* TaNi2Os in Cmcm: DFT (r2SCAN) volume of the unit cell (Z = 4) 208.2 Å³
* GaBaGeH in P3m1: DFT (r2SCAN) conventional cell volume (Z = 1) 85.70 Å³, volume per atom 21.42 Å³